First-principles data

Na3BO3 (R-3c); r2SCAN; unit-cell volume (hexagonal axes, 42 atoms) 507.8 Å³
Nb2Ir6Al3Si (No. 107); MACE-MPA-0 (machine-learned potential); conventional cell volume (24 atoms) 343.4 Å³
MAX-phase Mn2GaC; r2SCAN; cell volume V (Z = 2) 90.54 Å³; volume per atom 11.32 Å³
Ni6Au3Zn2Cu (C2/m); HISS (remark: doubtful: the cell isn't fully relaxed); unit cell volume 326.6 Å³; number of atoms in the cell 24
NbNi4P2 (No. 136); PBEsol; unit cell volume (14 atoms) 160.3 Å³
YbCrMnBi2 (No. 156); PBE; volume of the unit cell (5 atoms) 133.6 Å³
H5As3O10 (No. 2); LDA; cell volume V (18 atoms) 172.7 Å³
CuSbTe2 (No. 115); PBE+D3(BJ); unit cell volume 109.0 Å³; number of formula units Z 1
VHfTaC3 (No. 164); r²SCAN+SOC; unit cell volume 129.7 Å³; number of atoms in the cell 12
Hf4CuC2S (P-6m2); r2SCAN; unit-cell volume 121.1 Å³; number of atoms in the cell 8
SrI2 (No. 225); RPBE; unit cell volume (12 atoms) 561.7 Å³
Li2CN2 (No. 139); PBEsol; unit-cell volume 116.3 Å³; number of atoms in the cell 10; volume per atom 11.63 Å³
RbMoO(PO4)Cl (No. 129); r²SCAN+U; volume of the conventional unit cell 317.5 Å³; number of formula units Z 2
Pb2AlTaO6 (P4/mmm); LDA; conventional cell volume 119.0 Å³; number of formula units Z 1
U5C3S2 (No. 166); r2SCAN; volume of the unit cell (hexagonal axes, Z = 3) 540.0 Å³; volume per atom 18.00 Å³
LiNb2Te4 (No. 156); optB86b-vdW; conventional cell volume 180.4 Å³; number of formula units Z 1
Cu3TeSe3Br (No. 160); r2SCAN; unit cell volume (hexagonal axes) 562.7 Å³; number of atoms in the cell 24
Mg4Ag2Ga5 (P2/m); r2SCAN; conventional cell volume 200.2 Å³; number of atoms in the cell 11
RuMnCoSi (No. 216); PBEsol; unit cell volume 187.5 Å³; number of formula units Z 4
Pb3SeTe2 (No. 71); HSE06; unit cell volume 394.2 Å³; number of atoms in the cell 12
Zr3TiN4O2 (No. 8); r2SCAN; volume of the unit cell 262.5 Å³; number of formula units Z 2
SnGe2SiO8 (C2); PBE; volume of the conventional unit cell 393.4 Å³; number of atoms in the cell 24
MoZn5 (No. 189); PBEsol; volume of the conventional unit cell 84.09 Å³; number of atoms in the cell 6
PdSe5 (P2/m); LDA; volume of the unit cell 122.2 Å³; number of formula units Z 1
V4W3 (No. 139); r2SCAN; unit cell volume 201.6 Å³; number of formula units Z 2; volume per atom 14.40 Å³
GaAl2Sb3 (No. 156); LDA; unit cell volume 169.1 Å³; number of formula units Z 1
TaW2N3 (R32); r2SCAN; conventional cell volume (hexagonal axes, Z = 3) 186.7 Å³
NaCuO2 (No. 14); r²SCAN+U+rVV10; conventional cell volume (16 atoms) 172.2 Å³; volume per atom 10.76 Å³
double perovskite Ba2InNbO6; SevenNet-l3i5 (machine-learned potential); conventional cell volume (40 atoms) 596.6 Å³
CrPdP (P-62m); r2SCAN; unit cell volume 127.8 Å³; number of atoms in the cell 9; volume per atom 14.20 Å³
SiGe (No. 6); GFN1-xTB (tight binding); volume of the unit cell 184.8 Å³; number of formula units Z 4; volume per atom 23.09 Å³
Mg2IrPt2Zn (No. 156); r2SCAN; cell volume V 87.36 Å³; number of atoms in the cell 6